Simulation summary

rVV10 predicts that AlGa2Se3 (P-1) (remark: doubtful: it relaxed to a cell whose proportions differ from the given one's by over 8%) has a volume of the conventional unit cell of 309.6 Å³ and a number of atoms in the cell of 12.
r2SCAN meta-GGA predicts that tetragonal CoNi₂Cu₂ (#139) has a volume of the conventional unit cell of 109.1 Å³, a number of formula units Z of 2 and a volume per atom of 10.91 Å³.
EAM (force field) predicts that hcp Cu (P63/mmc) has a volume of the conventional unit cell (2 atoms) of 23.56 Å³ and a volume per atom of 11.78 Å³.
SevenNet-l3i5 (machine-learned potential) gives orthorhombic ZrSi₂O₆ (#21) a volume of the conventional unit cell (18 atoms) of 316.4 Å³ and a volume per atom of 17.58 Å³.
DFT (PBEsol) gives orthorhombic In₂Au₄BiSb (#25) a volume of the conventional unit cell (8 atoms) of 184.5 Å³.
DFT (PBEsol) predicts that tetragonal Ir₂NiGa (#123) has a volume of the conventional unit cell of 51.70 Å³ and a number of atoms in the cell of 4.
WC predicts that wurtzite BeSe has a volume of the conventional unit cell (Z = 2) of 68.05 Å³.
PET-OMat-S (machine-learned potential) gives rhombohedral CrNiC₂O₆ (#148) a volume of the conventional unit cell (hexagonal axes, Z = 3) of 295.8 Å³.
PET-MAD-S 1.6 (machine-learned potential) gives tetragonal MgAg₂SiSe₄ (#121) a volume of the conventional unit cell of 402.0 Å³, a number of atoms in the cell of 16 and a volume per atom of 25.12 Å³.
DFT (PBEsol) predicts that orthorhombic MoRu₃ (#25) has a volume of the conventional unit cell of 55.21 Å³ and a number of formula units Z of 1.
DFT (PBEsol) gives CaAl2O4 (Fd-3m) a volume of the conventional unit cell (Z = 8) of 602.9 Å³ and a volume per atom of 10.77 Å³.
r2SCAN+rVV10 gives rhombohedral ZrS₂ (#166) a volume of the conventional unit cell (hexagonal axes, 9 atoms) of 210.6 Å³.
DFT (PBEsol) predicts that tetragonal Na₂CdSnTe₄ (#121) has a volume of the conventional unit cell (16 atoms) of 476.2 Å³.
r2SCAN+rVV10 predicts that orthorhombic Cs₂LiSnBr₅ (#36) has a volume of the conventional unit cell of 1299 Å³ and a number of formula units Z of 4.
r2SCAN+rVV10 predicts that monoclinic YGaI₄ (#12) has a volume of the conventional unit cell (12 atoms) of 478.8 Å³.
DFT (PBEsol) predicts that Ca2NI (P63/mmc) has a volume of the conventional unit cell of 176.0 Å³ and a number of formula units Z of 2.
r2SCAN meta-GGA predicts that monoclinic WMo₆ (#12) has a volume of the conventional unit cell of 220.4 Å³, a number of atoms in the cell of 14 and a volume per atom of 15.74 Å³.
vdW-DF3-opt2 predicts that rhombohedral Ca₂AsPS₆ (#146) has a volume of the conventional unit cell (hexagonal axes) of 718.1 Å³ and a number of atoms in the cell of 30.
r2SCAN meta-GGA predicts that orthorhombic ZrFeSi (#62) has a volume of the conventional unit cell of 184.9 Å³ and a number of atoms in the cell of 12.
r2SCAN+rVV10 predicts that CsGd2CuS4 (Cmcm) has a volume of the conventional unit cell (32 atoms) of 781.4 Å³.
PET-OMat-S (machine-learned potential) predicts that monoclinic GaAlBSb₃ (#8) has a volume of the conventional unit cell of 309.8 Å³ and a number of formula units Z of 2.
PET-MAD-S 1.6 (machine-learned potential) gives orthorhombic InGa₂P₂Sb (#44) a volume of the conventional unit cell of 293.3 Å³ and a number of atoms in the cell of 12.
DFT (PBEsol) gives orthorhombic TiVTa₂O₈ (#44) a volume of the conventional unit cell (24 atoms) of 264.2 Å³.
r2SCAN meta-GGA gives rhombohedral Li₅NCl₂ (#166) a volume of the conventional unit cell (hexagonal axes, 24 atoms) of 324.5 Å³ and a volume per atom of 13.52 Å³.
r2SCAN meta-GGA gives tetragonal Cr₄Ru (#87) a volume of the conventional unit cell (Z = 2) of 130.0 Å³.
DFT (PBE) gives zinc-blende ZnS a volume of the conventional unit cell (Z = 4) of 161.4 Å³.
SevenNet-l3i5 (machine-learned potential) gives ScGaO3 (R3c) a volume of the conventional unit cell (hexagonal axes) of 329.9 Å³, a number of atoms in the cell of 30 and a volume per atom of 11.00 Å³.
r2SCAN+rVV10 predicts that monoclinic Pt₂SnBi₃ (#6) has a volume of the conventional unit cell (Z = 1) of 153.1 Å³.
DFT-LDA predicts that cubic TiNiSb (#216) has a volume of the conventional unit cell (Z = 4) of 196.8 Å³ and a volume per atom of 16.40 Å³.
r2SCAN meta-GGA gives PtSnSi (R-3m) a volume of the conventional unit cell (hexagonal axes, 18 atoms) of 356.8 Å³ and a volume per atom of 19.82 Å³.
r2SCAN meta-GGA predicts that monoclinic NaSbS₂ (#13) has a volume of the conventional unit cell of 190.4 Å³, a number of formula units Z of 2 and a volume per atom of 23.80 Å³.
OFR2 predicts that tetragonal NiCu₂Zn (#123) has a volume of the conventional unit cell of 45.40 Å³ and a number of formula units Z of 1.